| crystal | symmetry | theory | minimum hafnium–nitrogen bond distance d_min [Å] | minimum niobium–nitrogen bond distance d_min [Å] |
|---|---|---|---|---|
| Hf4NbN4 | I4/m, No. 87 | r2SCAN | 2.21 | 2.26 |